BeOs2Pt in P4mm, #99 by DFT (r2SCAN) -> ρ 19.05 g/cc, E_compound − E_competing phases 140 meV/atom, crystal binding energy relative to isolated atoms 6.67 eV per atom, total density of states (TDOS) at E_F 0.47 per eV per atom
Cs2F6KRh in Fm-3m, #225 by DFT (r2SCAN) -> ρ 4.66 g/cc, E_compound − E_competing phases -47 meV/atom, crystal binding energy relative to isolated atoms 3.96 eV per atom [lab value: density 4.59 g/cm³ (elpasolite, powder)]
Ba2Mg2PtZn5 in P4mm, #99 by DFT (r2SCAN) -> ρ 6.10 g/cc, crystal binding energy relative to isolated atoms 2.39 eV per atom, total density of states (TDOS) at E_F 0.52 per eV per atom
BrGaScY in P3m1, #156 by DFT (r2SCAN) -> ρ 4.29 g/cc, E_compound − E_competing phases 366 meV/atom, crystal binding energy relative to isolated atoms 3.87 eV per atom, total density of states (TDOS) at E_F 0.37 per eV per atom